First-principles data

- Rb2CN2 (space group No. 12), Al(C), on 1 of 7 sublattice sites: HSE calculated widest gap near the Fermi level 1.797 eV, calculated gap between filled and empty levels 1.185 eV, net spin moment of the cell 1 μB, largest spin moment on one atom 0.414 μB
- InGa2Al3P6 (space group No. 115): HSE calculated widest gap near the Fermi level 2.248 eV, calculated gap between filled and empty levels 2.248 eV
- chalcostibite CuSbS2, I(S) (4-fold site), I doping level: 6.25%: HSE calculated widest gap near the Fermi level 0.652 eV, calculated gap between filled and empty levels 0.000 eV [observed: undoped CuSbS2 (Pnma): band gap 1.5 eV (approximate)]
- GaAl5As5Sb (space group No. 156): HSE calculated widest gap near the Fermi level 0.998 eV, calculated gap between filled and empty levels 0.998 eV